Computed values

crystal & space group & method & convex hull distance ΔE_hull [meV atom⁻¹] & cohesive energy (E_coh) [eV per atom] & N(EF) [per eV per atom] & γ_band [mJ/(mol K²)] & density ρ [g/cc] \\
\hline
Li14Cu2S9 & P-3 & r²SCAN & 59 & 3.52 & 0.33 & 19.5 & 2.08 \\